With r2SCAN+rVV10, we obtain for a film of tetragonal TeO2(101) on α-SeO2(100) a separation work of 0.23 J m-2, a d_min (film–substrate) of 2.55 Å and a dipole-induced potential shift at the interface of 0.23 eV.
Calculations on KSn2(AsO4)3 (space group R-3c) with HSE06 hybrid DFT yield a calculated band gap E_g of 4.17 eV.
Calculations on HfCuAl2 (space group Cmcm) with r2SCAN meta-GGA yield an imaginary part of the interband dielectric function at 3 eV of 18 and an imaginary part of the interband dielectric function at 5 eV of 13.
With r2SCAN+rVV10 with HSE06 band edges, we obtain for orthorhombic Sb2Se3(100) with a cubic ThN(100) overlayer (remark: this method failed a lab check: a barrier's change between two metals on one substrate) a Φ_Bn of 0.197 eV and a Φ_Bp of 1.14 eV.
Calculations on cubic CrCu3Se4 (space group P-43m) with r2SCAN meta-GGA (remark: without LO-TO splitting) yield a highest-frequency Γ mode without LO–TO splitting of 323 cm⁻¹.
Calculations on tetragonal Ba2Pt4Ge3Bi (space group P-4m2) with r2SCAN meta-GGA yield an unscreened intraband plasma energy of 3.97 eV, a lowest bare plasma energy over all polarisations of 2.57 eV, a lowest bulk plasmon energy of 12.39 eV, a Q_LSP (−ε′/ε″) at 633 nm of 0.15, a solar absorptance α_s (opaque) of 41 % and a T_lum (film thickness 10 nm) of 28 %.
With r2SCAN meta-GGA, we obtain for triclinic MoTi26Zr27C54 (space group P-1) a mean atomic volume of 11.6 A^3/atom.
With r2SCAN+rVV10, we obtain for monoclinic NaSbI4 (space group P2/c) a density of 4.62 g/cc and an E_coh of 2.36 eV per atom.
Calculations on Cs2Bi2PaTe6 (space group C2/m) with r2SCAN+rVV10 yield a nearest-neighbour Pa–Te distance of 3.11 Å, a nearest-neighbour Bi–Te distance of 3.14 Å and a nearest-neighbour Cs–Te distance of 3.80 Å.
With r2SCAN+rVV10, we obtain for a cubic ZnSe(110)/tetragonal Ga2AsP(112) [zincblende (110)] stack, fit 2 (remark: not checked against measurements) a valence-band offset (film minus the substrate) of -0.68 eV and a conduction-band offset (film minus the substrate) of -0.29 eV.
With r2SCAN+rVV10, we obtain for triclinic C24H22N8O8Zn (space group P-1) a nearest-neighbour O–H distance of 0.97 Å, a nearest-neighbour N–H distance of 1.02 Å, a nearest-neighbour C–H distance of 1.08 Å, a nearest-neighbour O–N distance of 1.25 Å, a nearest-neighbour C–N distance of 1.33 Å and a minimum C–C interatomic distance of 1.38 Å.
Calculations on tetragonal Sn3Ir4La2Sb (space group P-4m2) with r2SCAN meta-GGA yield an absorption cross section per unit volume of a small sphere in water from 400 to 700 nm of 18 μm²/μm³ and an absorption cross section per unit volume of a small sphere in water from 700 to 1350 nm of 6.0 μm²/μm³.
Calculations on free holes in orthorhombic calcium magnesium silicide (space group Pnma) with r2SCAN + spin-orbit coupling (remark: The undoped crystal's own electrons and holes change the coefficient by 10 μV/K or more up to 10¹⁸ per cm³ at 300 K, up to 10¹⁹ at 600 K and up to 10²⁰ at 900 K, and the second set's often at heavier doping and lower temperature too. Those values, of which some even have their sign reversed, hang on the gap, and on giving electrons and holes the same relaxation time. r2SCAN usually makes a gap too narrow. HSE06 gives these bands a gap of 0.29 eV) yield a max. power factor/τ (Seebeck magnitude ≥ 100 μV/K, T = 300 K) of 3.6 ×10¹⁰ W/(m K² s), a max. power factor/τ (Seebeck magnitude ≥ 100 μV/K, T = 600 K) of 16 ×10¹⁰ W/(m K² s) and a max. power factor/τ (Seebeck magnitude ≥ 100 μV/K, T = 900 K) of 35 ×10¹⁰ W/(m K² s).
With MACE-MPA-0 (machine-learned potential), we obtain for monoclinic ordered Zr0.25Ti0.75Se3 (space group Cm) (remark: doubtful: it includes the strain energy of another functional's geometry) an enthalpy of formation of -0.87 eV per atom.
With PBEsol+SOC, we obtain for double perovskite ZnUBa2O6 (+3% biaxial strain in the (001) plane) a mean atomic volume of 14.9 A^3/atom.
Calculations on hexagonal Sn3Pt2RhY3 (space group P-62m) with HSE06 hybrid DFT yield a calculated band gap E_g of 0.00 eV.
With r2SCAN+rVV10, we obtain for monoclinic HgSrRb2Cl6 (space group P21/c) a mean atomic volume of 30.3 A^3/atom.
Calculations on a film of C49 ZrSi2(010) on cubic Rb2TeCl6(100) with r2SCAN+rVV10 (remark: this method failed a lab check: work of separation) yield a separation work of 0.751 J m-2.
With r2SCAN meta-GGA, we obtain for monoclinic ZrSc3O6 (space group P21/m) a mean atomic volume of 11.1 A^3/atom.
With r2SCAN meta-GGA, we obtain for orthorhombic Al6Cu5Mn (space group Immm) (remark: metallic, and in good metals electrons carry most of the heat) a B/G ratio of 2.09, a longitudinal sound velocity v_L of 6.09 km/s, a v_t of 3.29 km/s, a mean acoustic wave velocity of 3.67 km/s, a Debye temp. of 466 K and a glass limit of κ_lat of 1.3 W/(m·K).
Calculations on the Nb(110)/Al2O3(100) (β-gallia structure) interface with r2SCAN+rVV10 with HSE06 band edges yield a Φ_Bn of 2.00 eV.
With r2SCAN meta-GGA, we obtain for tetragonal AgTi2ZrN (space group P4/mmm) a zirconium 4d density of states at the Fermi energy per eV per zirconium atom of 0.46, a titanium 3d density of states at the Fermi energy per eV per titanium atom of 0.70, a silver 4d density of states at the Fermi energy per eV per silver atom of 0.052 and a nitrogen 2p density of states at the Fermi energy per eV per nitrogen atom of 0.028.
With r2SCAN+rVV10 with HSE06 band edges, we obtain for the MoSSe monolayer (Se side down)/NbN(100) interface (remark: this method failed a lab check: a barrier's change between two contacts, against spectra) a Φ_Bn of 0.352 eV and a Φ_Bp of 1.60 eV.
Calculations on rhombohedral Zn2LaCa2Si2 (space group R-3m) with r2SCAN+rVV10 yield a Re ε_r at 633 nm wavelength of 2.8 and an imaginary dielectric function ε_2(633 nm) of 15.